Crystal & Space group & Case & Method & Remark & Result \\
\hline
Pt$_{5}$Pd$_{6}$Hf & Immm, No. 71 & - & r²SCAN & - & colour CIELAB (L*) 85; colour CIELAB (a*) 0.00; colour CIELAB (b*) 5; colour CIELAB (C*) 5 \\
DyCu2Ga2 & I4/mmm & fixed DyCu2Si2 cell & r²SCAN & doubtful: the cells may be in different spin or electronic states, so their differences needn't come from the stated change & density of states within about 0.2 eV of the Fermi level 0.724 states/eV per atom; spin polarisation near the Fermi level -34.67 % \\
β-BaP$_{2}$O$_{6}$ & - & at 300 kelvin & r²SCAN & - & cubic forces at classical thermal displacements percent of harmonic 13; four phonon percent of heat carrying phonons scattering 12; tunnelling percent of conductivity 14 \\
TaON & I4$_{1}$md, No. 109 & - & r²SCAN & - & highest phonon frequency 927 cm-1; highest longitudinal phonon frequency at gamma 848 cm-1; mean phonon frequency 389 cm-1; Debye temperature of the mean phonon frequency 746 K; widest phonon gap 81 cm-1; zero point energy 72.4 meV/atom \\
Ag$_{3}$O$_{2}$ & R$\bar{3}$m, No. 166 & - & GGA-PBEsol & without LO-TO splitting & highest zone-center phonon 564 cm⁻¹ \\
NaRbSiS$_{3}$ & P$\bar{1}$, No. 2 & - & r2SCAN+rVV10 shifted to the HSE06 gap & - & refractive index at long wavelengths 1.93; electronic permittivity 3.74; refractive index at 589 nm 1.99; birefringence at long wavelengths 0.099; birefringence at 589 nm 0.113; Abbe number 25 \\
CsZn2Br5 & P21/m & - & HSE & - & calculated band gap 4.51 eV \\
Sn$_{4}$Ga$_{2}$Ca$_{3}$ & C2/m, No. 12 & - & r²SCAN & - & mean interband ε2 from 800 to 2500 nm 24 \\
BiCuS & P1 & - & r²SCAN & may be too low, without LO-TO splitting & highest phonon frequency 325 cm-1 \\
BaNa$_{4}$Br$_{6}$ & Cmcm, No. 63 & - & r2SCAN+rVV10 & - & field gradient Vzz (Ba) 4.57 ×10²¹ V/m²; field gradient's asymmetry (Ba) 0.74; quadrupole coupling size (Ba) 26.1 MHz; highest NQR line (Ba) 14.2 MHz \\
C$_{16}$H$_{6}$O$_{8}$Pb$_{2}$ & C2/m, No. 12 & carbon vacancy ($\mathrm{V_{C}}$), 4i Wyckoff site with reduced coordinates (0.2, 0, 0.66) & DD-RSH-CAM & further charges may be stable & transition level above valence band (+1/0) 0.72 eV; transition level below conduction band (+1/0) 3.44 eV; transition level above valence band (0/-1) 3.59 eV; transition level below conduction band (0/-1) 0.57 eV; transition level above valence band (-1/-2) 3.98 eV; transition level below conduction band (-1/-2) 0.18 eV \\
Ga$_{5}$InBa$_{12}$ & C2/m, No. 12 & - & r²SCAN & - & nearest neighbours (Ga–Ga) 2.43 Å; nearest neighbours (Ba–Ga) 3.34 Å; nearest neighbours (Ba–In) 3.61 Å \\
Ir$_{3}$InNa$_{4}$S$_{8}$ & R$\bar{3}$m, No. 166 & - & r²SCAN & - & distance to the next valence band 0.00 eV \\
Zn$_{7}$PtBa$_{2}$ & P$\bar{4}$m2, No. 115 & - & r²SCAN & - & states at Fermi level with spin-orbit coupling 0.58 per eV per atom \\
Sn$_{3}$Sc$_{7}$ & Immm, No. 71 & - & r²SCAN & - & states at Fermi level with spin-orbit coupling 0.66 per eV per atom \\
RuRb$_{5}$O$_{4}$F$_{2}$ & Amm2, No. 38 & - & r²SCAN & - & volume 22.2 Å³ per atom \\